Nb2Pd9Te (P4/mmm) / r²SCAN / energy above hull: 50 meV/atom / cohesive energy: 4.69 eV/atom / states at Fermi level: 0.33 per eV per atom / unenhanced Sommerfeld coefficient: 9.2 mJ/(mol K²) / density: 11.02 g/cm³ / formation energy with spin-orbit coupling: -0.346 eV/atom
TaPd6Cu5 (Cmmm) / r²SCAN / energy above hull: 4 meV/atom / cohesive energy: 4.58 eV/atom / states at Fermi level: 0.29 per eV per atom / unenhanced Sommerfeld coefficient: 8.2 mJ/(mol K²) / density: 11.47 g/cm³ / formation energy with spin-orbit coupling: -0.240 eV/atom
Pt5Cu7 (C222) / r²SCAN / energy above hull: 24 meV/atom / cohesive energy: 4.79 eV/atom / states at Fermi level: 0.33 per eV per atom / unenhanced Sommerfeld coefficient: 9.5 mJ/(mol K²) / density: 14.77 g/cm³ / formation energy with spin-orbit coupling: -0.143 eV/atom
SrPt4Si4 (I4/m) / r²SCAN / energy above hull: 0.0 meV/atom / cohesive energy: 5.67 eV/atom / states at Fermi level: 0.19 per eV per atom / unenhanced Sommerfeld coefficient: 4.05 mJ/(mol K²) / density: 10.02 g/cm³ / formation energy with spin-orbit coupling: -0.850 eV/atom
Mn5Si (C2/m) / r²SCAN / energy above hull: 59 meV/atom / cohesive energy: 3.60 eV/atom / states at Fermi level: 0.53 per eV per atom / unenhanced Sommerfeld coefficient: 7.50 mJ/(mol K²) / density: 6.69 g/cm³
Hf5Ge3N (P6_3/mcm) / r²SCAN / energy above hull: 0.0 meV/atom / cohesive energy: 6.42 eV/atom / states at Fermi level: 0.32 per eV per atom / unenhanced Sommerfeld coefficient: 6.84 mJ/(mol K²) / density: 12.44 g/cm³ / formation energy with spin-orbit coupling: -1.063 eV/atom
Nd2Cu2Cd (P4/mbm) / r²SCAN / energy above hull: 12 meV/atom / states at Fermi level: 0.87 per eV per atom / unenhanced Sommerfeld coefficient: 10.25 mJ/(mol K²) / density: 7.71 g/cm³
Zr8Fe2Rh (C2/m) / r²SCAN / energy above hull: 113 meV/atom / cohesive energy: 5.58 eV/atom / states at Fermi level: 0.69 per eV per atom / unenhanced Sommerfeld coefficient: 17.9 mJ/(mol K²) / density: 7.19 g/cm³